| compound | symmetry | theory | result |
|---|---|---|---|
| SrGaSn3 | C2/m | r²SCAN | 5p-projected electron count per Sn site in the occupied bands 2.7; Sn 5p-band center vs. EF (occupied states) -2.81 eV |
| GaHf3N2 | P63/mmc, #194 | r²SCAN | 4s-projected electron count per Ga site in the occupied bands 1.1; Ga 4s-band center vs. EF (occupied states) -6.29 eV; 4p-projected electron count per Ga site in the occupied bands 2.2; Ga 4p-band center vs. EF (occupied states) -2.70 eV; 5d-projected electron count per Hf site in the occupied bands 2.6; Hf 5d-band center vs. EF (occupied states) -3.38 eV |
| C16H16N2OS | P-1, #2 | r2SCAN+rVV10 | 2p-projected electron count per C site in the occupied bands 2.8; C 2p-band center vs. VBM (occupied states) -4.89 eV; 1s-projected electron count per H site in the occupied bands 0.7; H 1s-band center vs. VBM (occupied states) -5.65 eV; 2p-projected electron count per O site in the occupied bands 4.6; O 2p-band center vs. VBM (occupied states) -3.89 eV |
| In2ZrBr6 | P21/c, #14 | r2SCAN+rVV10 | 5s-projected electron count per In site in the occupied bands 2.0; In 5s-band center vs. VBM (occupied states) -2.21 eV; 5p-projected electron count per In site in the occupied bands 0.8; 4d-projected electron count per Zr site in the occupied bands 2.5; 4p-projected electron count per Br site in the occupied bands 5.3; Br 4p-band center vs. VBM (occupied states) -2.44 eV |
| KGdGe2O6 | C2/c, #15 | r²SCAN | 4s-projected electron count per Ge site in the occupied bands 0.6; Ge 4s-band center vs. VBM (occupied states) -6.93 eV; 4p-projected electron count per Ge site in the occupied bands 1.0; Ge 4p-band center vs. VBM (occupied states) -3.64 eV; 2p-projected electron count per O site in the occupied bands 5.0; O 2p-band center vs. VBM (occupied states) -1.86 eV |
| ScTiTaO6 | P42nm | r²SCAN | 3d-projected electron count per Sc site in the occupied bands 1.1; Sc 3d-band center vs. VBM (occupied states) -3.16 eV; 3d-projected electron count per Ti site in the occupied bands 1.9; Ti 3d-band center vs. VBM (occupied states) -3.59 eV; 5d-projected electron count per Ta site in the occupied bands 2.3; Ta 5d-band center vs. VBM (occupied states) -4.10 eV |
| YNiZn4 | Pmma | r²SCAN | 4d-projected electron count per Y site in the occupied bands 2.7; Y 4d-band center vs. EF (occupied states) -2.06 eV; 3d-projected electron count per Ni site in the occupied bands 9.0; Ni 3d-band center vs. EF (occupied states) -1.94 eV; 3d-projected electron count per Zn site in the occupied bands 10; Zn 3d-band center vs. EF (occupied states) -7.33 eV |
| Sr2RhPd3Sb4 | P-4m2, #115 | r²SCAN | 5p-projected electron count per Sb site in the occupied bands 3.7; Sb 5p-band center vs. EF (occupied states) -3.44 eV |
| Ag3Au | Pmmm, #47 | r²SCAN | 4d-projected electron count per Ag site in the occupied bands 9.9; Ag 4d-band center vs. EF (occupied states) -4.74 eV; 5d-projected electron count per Au site in the occupied bands 9.8; Au 5d-band center vs. EF (occupied states) -4.35 eV |
| CaYbAgSi3 | Fmmm, #69 | r²SCAN | 3p-projected electron count per Si site in the occupied bands 3.2; Si 3p-band center vs. EF (occupied states) -3.38 eV |
| Na3Sr3Bi2Sb | P-62m | r2SCAN+rVV10 | 6s-projected electron count per Bi site in the occupied bands 1.8; Bi 6s-band center vs. VBM (occupied states) -9.72 eV; 6p-projected electron count per Bi site in the occupied bands 4.9; Bi 6p-band center vs. VBM (occupied states) -1.14 eV; 5s-projected electron count per Sb site in the occupied bands 1.7; Sb 5s-band center vs. VBM (occupied states) -8.20 eV |
| ErCo4B4 | P42/nmc | r²SCAN | 5d-projected electron count per Er site in the occupied bands 2.2; Er 5d-band center vs. EF (occupied states) -3.90 eV; 3d-projected electron count per Co site in the occupied bands 7.8; Co 3d-band center vs. EF (occupied states) -2.47 eV; 2p-projected electron count per B site in the occupied bands 2.6; B 2p-band center vs. EF (occupied states) -4.63 eV |
| La3Mn4Si4 | I-43m, #217 | r²SCAN | 3p-projected electron count per Si site in the occupied bands 3.2; Si 3p-band center vs. EF (occupied states) -2.51 eV |
| Ni3Ge | I4/mmm, #139 | r²SCAN | 3d-projected electron count per Ni site in the occupied bands 8.9; Ni 3d-band center vs. EF (occupied states) -2.01 eV; 4s-projected electron count per Ge site in the occupied bands 1.5; Ge 4s-band center vs. EF (occupied states) -10.19 eV; 4p-projected electron count per Ge site in the occupied bands 3.2; Ge 4p-band center vs. EF (occupied states) -4.95 eV |
| MnNiCu2 | P4/mmm | r²SCAN | 3d-projected electron count per Mn site in the occupied bands 5.6; Mn 3d-band center vs. EF (occupied states) -3.29 eV; 3d-projected electron count per Ni site in the occupied bands 8.9; Ni 3d-band center vs. EF (occupied states) -2.06 eV; 3d-projected electron count per Cu site in the occupied bands 9.7; Cu 3d-band center vs. EF (occupied states) -3.43 eV |
| RbErP2O7 | P21/c | r²SCAN | 4p-projected electron count per Rb site in the occupied bands 6.0; Rb 4p-band center vs. VBM (occupied states) -8.51 eV; 5d-projected electron count per Er site in the occupied bands 1.2; Er 5d-band center vs. VBM (occupied states) -3.38 eV; 3p-projected electron count per P site in the occupied bands 1.1; P 3p-band center vs. VBM (occupied states) -4.94 eV |
| Cs3TlIn2I6 | C2/m, #12 | r2SCAN+rVV10 | 5p-projected electron count per Cs site in the occupied bands 6.0; Cs 5p-band center vs. VBM (occupied states) -7.99 eV; 6s-projected electron count per Tl site in the occupied bands 2.0; Tl 6s-band center vs. VBM (occupied states) -4.19 eV; 6p-projected electron count per Tl site in the occupied bands 0.9; 5s-projected electron count per In site in the occupied bands 2.0 |
| Ca3EuMn2O8 | P4mm | r2SCAN+U | 2p-projected electron count per O site in the occupied bands 5.1; O 2p-band center vs. EF (occupied states) -3.68 eV |
| ZrNi6Zn5 | P2/m, #10 | r²SCAN | 4d-projected electron count per Zr site in the occupied bands 3.6; Zr 4d-band center vs. EF (occupied states) -3.03 eV; 3d-projected electron count per Ni site in the occupied bands 9.0; Ni 3d-band center vs. EF (occupied states) -2.00 eV; 3d-projected electron count per Zn site in the occupied bands 10; Zn 3d-band center vs. EF (occupied states) -7.48 eV |
| Rb4CdU3O12 | Im-3m, #229 | r²SCAN | 4p-projected electron count per Rb site in the occupied bands 5.9; Rb 4p-band center vs. VBM (occupied states) -8.87 eV; 4d-projected electron count per Cd site in the occupied bands 9.9; Cd 4d-band center vs. VBM (occupied states) -6.68 eV; 6d-projected electron count per U site in the occupied bands 1.7; U 6d-band center vs. VBM (occupied states) -2.98 eV |
| K3YOs2O9 | P-3m1, #164 | r²SCAN | 2p-projected electron count per O site in the occupied bands 4.9; O 2p-band center vs. EF (occupied states) -3.91 eV |
| LaYTe2 | R3m, #160 | r2SCAN+rVV10 | 5d-projected electron count per La site in the occupied bands 2.3; 4f-projected electron count per La site in the occupied bands 0.2; La 4f-band center vs. EF (occupied states) -2.32 eV; 4d-projected electron count per Y site in the occupied bands 2.2; 5s-projected electron count per Te site in the occupied bands 1.6; Te 5s-band center vs. EF (occupied states) -12.38 eV |
| Cr2Ni9As | P-1 | r²SCAN | 4p-projected electron count per As site in the occupied bands 3.8; As 4p-band center vs. EF (occupied states) -5.65 eV |
| K4TeO5 | I4 | r²SCAN | 3p-projected electron count per K site in the occupied bands 6.0; K 3p-band center vs. VBM (occupied states) -12.32 eV; 5s-projected electron count per Te site in the occupied bands 0.7; Te 5s-band center vs. VBM (occupied states) -8.55 eV; 5p-projected electron count per Te site in the occupied bands 1.4; Te 5p-band center vs. VBM (occupied states) -4.45 eV |
| Sr2NiGa3 | Pmm2, #25 | r²SCAN | 3d-projected electron count per Ni site in the occupied bands 9.0; Ni 3d-band center vs. EF (occupied states) -1.49 eV; 4s-projected electron count per Ga site in the occupied bands 1.3; Ga 4s-band center vs. EF (occupied states) -6.25 eV; 4p-projected electron count per Ga site in the occupied bands 2.6; Ga 4p-band center vs. EF (occupied states) -1.97 eV |
| Li2GaVO4 | P-1 | r2SCAN+U | 2p-projected electron count per O site in the occupied bands 5.1; O 2p-band center vs. VBM (occupied states) -4.01 eV |
| CsLaMgTe3 | Cmcm | r2SCAN+rVV10 | 5p-projected electron count per Cs site in the occupied bands 6.0; Cs 5p-band center vs. VBM (occupied states) -8.05 eV; 5d-projected electron count per La site in the occupied bands 1.9; 4f-projected electron count per La site in the occupied bands 0.2; La 4f-band center vs. VBM (occupied states) -0.70 eV; 5s-projected electron count per Te site in the occupied bands 1.8 |
| C18H20N4O8 | P-1, #2 | r2SCAN+rVV10 | 2p-projected electron count per N site in the occupied bands 3.9; N 2p-band center vs. VBM (occupied states) -6.07 eV |
| GaSiF5 | Immm, #71 | r²SCAN | 4s-projected electron count per Ga site in the occupied bands 1.9; Ga 4s-band center vs. VBM (occupied states) -1.23 eV; 4p-projected electron count per Ga site in the occupied bands 0.4; Ga 4p-band center vs. VBM (occupied states) -4.46 eV; 3p-projected electron count per Si site in the occupied bands 0.7; Si 3p-band center vs. VBM (occupied states) -6.56 eV |
| Mg2InSn2 | P4/mbm, #127 | r²SCAN | 5p-projected electron count per Sn site in the occupied bands 3.3; Sn 5p-band center vs. EF (occupied states) -2.85 eV |
| LaAuGa5 | P4/mmm, #123 | r²SCAN | 5d-projected electron count per La site in the occupied bands 2.5; La 5d-band center vs. EF (occupied states) -3.09 eV; 4f-projected electron count per La site in the occupied bands 0.2; La 4f-band center vs. EF (occupied states) -1.29 eV; 5d-projected electron count per Au site in the occupied bands 9.4; Au 5d-band center vs. EF (occupied states) -5.99 eV |
| Ba2TiGe2O8 | P4bm | r²SCAN | 4p-projected electron count per Ge site in the occupied bands 1.0; Ge 4p-band center vs. VBM (occupied states) -3.60 eV; 2p-projected electron count per O site in the occupied bands 5.1; O 2p-band center vs. VBM (occupied states) -1.77 eV |